Task: estimate the r2SCAN+rVV10 result for Sc$_{3}$AsTe$_{3}$ (P6$_{3}$/m, #176) (at 600 K) (remark: metallic, and in good metals electrons carry most of the heat; the lattice part leaves out scattering by electrons, so may be too high).
Answer: lattice component of thermal conductivity (κ$_{l}$) 1.4 W/m·K, k$_{L}$ (no isotope scattering) 1.4 W/m·K, lattice thermal conductivity including grain-boundary scattering (100 nm grains) 1.1 W/m·K, phonon thermal diffusivity 1.0 mm²/s, constant-volume heat capacity 1.35 MJ/(m³ K) and mode-heat-capacity-weighted average anharmonic linewidth as a percentage of frequency 3.5

Q: What does DFT-r2SCAN give for Y$_6$MnSn$_2$S$_{14}$ (P3, #143) (300 K)?
A: The lattice component of thermal conductivity (κ$_{l}$) is 1.2 W/m·K, the k$_{L}$ (no isotope scattering) is 1.2 W/m·K, the lattice thermal conductivity including grain-boundary scattering (100 nm grains) is 0.96 W/m·K, the phonon thermal diffusivity is 0.69 mm²/s, the constant-volume heat capacity is 1.72 MJ/(m³ K) and the mode-heat-capacity-weighted average anharmonic linewidth as a percentage of frequency is 2.3.

Task: estimate the r2SCAN+U result for VZrO$_{4}$ (C2/m, #12) (at 300 K).
Answer: lattice thermal conductivity along the a axis 6.3 W/m·K, lattice thermal conductivity along the b axis 7.3 W/m·K and c-axis lattice thermal conductivity 5.1 W/m·K

Q: What does DFT-r2SCAN give for wurtzite BeS (P6$_{3}$mc, #186) (at 600 K)?
A: The lattice component of thermal conductivity (κ$_{l}$) is 48 W/m·K, the k$_{L}$ (no isotope scattering) is 50 W/m·K, the lattice thermal conductivity including grain-boundary scattering (100 nm grains) is 28 W/m·K, the phonon thermal diffusivity is 19 mm²/s, the constant-volume heat capacity is 2.62 MJ/(m³ K) and the mode-heat-capacity-weighted average anharmonic linewidth as a percentage of frequency is 0.94.

Task: estimate the r2SCAN+U result for MnCoMg$_{6}$O$_{8}$ (P4/mmm, #123) (at 300 K).
Answer: lattice thermal conductivity along the a axis 26 W/m·K, lattice thermal conductivity along the b axis 26 W/m·K and c-axis lattice thermal conductivity 26 W/m·K

Q: What does DFT-r2SCAN give for Ho2O2Se (P-3m1) (at 300 K)?
A: The lattice thermal conductivity along the a axis is 18 W/m·K, the lattice thermal conductivity along the b axis is 18 W/m·K and the c-axis lattice thermal conductivity is 11 W/m·K.

Task: estimate the DFT-r2SCAN result for nabimusaite (KCa$_{12}$Si$_{4}$O$_{26}$S$_{2}$F) (at 300 K).
Answer: lattice thermal conductivity along the a axis 2.0 W/m·K, lattice thermal conductivity along the b axis 2.0 W/m·K and c-axis lattice thermal conductivity 1.5 W/m·K

Task: estimate the DFT-r2SCAN result for WCuBa$_{2}$O$_{6}$ (I4/mmm, #139) (at 600 K).
Answer: lattice thermal conductivity along the a axis 3.0 W/m·K, lattice thermal conductivity along the b axis 3.0 W/m·K and c-axis lattice thermal conductivity 1.8 W/m·K

Task: estimate the DFT-r2SCAN result for orthorhombic BaSi$_{2}$ (at 600 K).
Answer: lattice thermal conductivity along the a axis 0.71 W/m·K, lattice thermal conductivity along the b axis 0.84 W/m·K and c-axis lattice thermal conductivity 0.78 W/m·K

Task: estimate the r2SCAN+U result for ZnMnF6 (P-31c) (at 300 K).
Answer: lattice thermal conductivity along the a axis 4.4 W/m·K, lattice thermal conductivity along the b axis 4.4 W/m·K and c-axis lattice thermal conductivity 5.9 W/m·K

Q: What does DFT-r2SCAN give for IrY$_{6}$O$_{12}$ (R-3, #148) (at 600 K)?
A: The lattice component of thermal conductivity (κ$_{l}$) is 2.9 W/m·K, the k$_{L}$ (no isotope scattering) is 2.9 W/m·K, the lattice thermal conductivity including grain-boundary scattering (100 nm grains) is 2.3 W/m·K, the phonon thermal diffusivity is 1.0 mm²/s, the constant-volume heat capacity is 2.88 MJ/(m³ K) and the mode-heat-capacity-weighted average anharmonic linewidth as a percentage of frequency is 4.5.

Task: estimate the DFT-r2SCAN result for YB$_{12}$ (Fm-3m, #225) (at 600 K) (remark: metallic, and in good metals electrons carry most of the heat; by r2SCAN, their part is 83 W/(m K) at 300 K; the lattice part leaves out scattering by electrons, so may be too high).
Answer: lattice component of thermal conductivity (κ$_{l}$) 15 W/m·K, k$_{L}$ (no isotope scattering) 16 W/m·K, lattice thermal conductivity including grain-boundary scattering (100 nm grains) 12 W/m·K, phonon thermal diffusivity 3.7 mm²/s, constant-volume heat capacity 4.18 MJ/(m³ K) and mode-heat-capacity-weighted average anharmonic linewidth as a percentage of frequency 1.7